Computed values

Y3IrZn2 (P4/mmm)
functional: hybrid DFT (HSE06)
lowest Γ-point phonon frequency excluding acoustic modes (imaginary reported as negative): 74.87 1/cm

Ba-Zn-In compound Ba6ZnIn2 (No. 136)
functional: DFT (r2SCAN)
net spin moment: 0.03 Bohr magnetons per atom

UGeCl6 (No. 148)
functional: r2SCAN+U shifted to the HSE06 gap
RI at 589 nm (polarization ⊥ c): 2.05
n (E ∥ c, λ = 589 nm): 2.07

Y-Ti-Al compound YTi2Al5 (No. 139)
functional: DFT (r2SCAN)
partial DOS of Y 4d states at EF per eV and Y atom: 0.43
partial DOS of Ti 3d states at EF per eV and Ti atom: 1.08
partial DOS of Al 3p states at EF per eV and Al atom: 0.16

BaPd2Al9 (P6/mmm)
functional: DFT (r2SCAN)
R at λ = 450 nm: 66 %
R at λ = 550 nm: 64 %
R at λ = 633 nm: 66 %
R at λ = 650 nm: 65 %

Mg3Sn2O7 (Cmc21), (110) surface, ending in O over Mg, from the bulk band edges
functional: DFT (r2SCAN)
conduction band minimum below the vacuum level: 4.03 eV

Zn3Mo2O9 (zinc molybdenum oxide) (No. 11)
functional: DFT (r2SCAN)
position of the hole polaron level relative to the valence band edge: 0.92 eV
stabilisation energy of the self-trapped hole relative to the delocalised hole: 0.363 eV

Zr-Pd-Pt compound Zr6PdPt (No. 139)
functional: DFT (r2SCAN)
ε1 at 633 nm: -12
imaginary part of the dielectric function at 633 nm: 24

aluminum selenide (Al2Se3) (No. 9), Br_Se, Wyck. 4a, frac. coords. 0.14 0.42 0.36, most defect-favoring growth limit
functional: r2SCAN+rVV10 with HSE06 band edges
E_form at the VBM (q = +1): -1.10 eV
E_form at the VBM (q = 0): 1.34 eV
E_form at the VBM (q = -1): 3.45 eV

amorphous Hf0.9Al0.05La0.05O0.78N0.78
functional: r2SCAN+rVV10
remark: a learned potential made the glass; this method failed its lab check; its conductivities tend to be low
Allen-Feldman thermal conductivity at 100 K: 0.405 W/mK
Allen-Feldman thermal conductivity at 150 K: 0.545 W/mK
Allen-Feldman thermal conductivity at 200 K: 0.656 W/mK
Allen-Feldman thermal conductivity at 250 K: 0.740 W/mK
Allen-Feldman thermal conductivity at 400 K: 0.879 W/mK
Allen-Feldman thermal conductivity at 500 K: 0.923 W/mK

CaVMnP2 (I-4m2)
functional: DFT-PBEsol
remark: doubtful
near-EF spin polarization: -12.82 %

Ba3Sc4O9 (barium scandium oxide) (No. 148)
functional: DFT (r2SCAN)
Fröhlich polaron coupling constant for holes: 3.79
hole polaron binding energy: 238 meV
hole-polaron mass m_pol: 3.8 m_0
effective LO phonon energy ħω_LO: 60 meV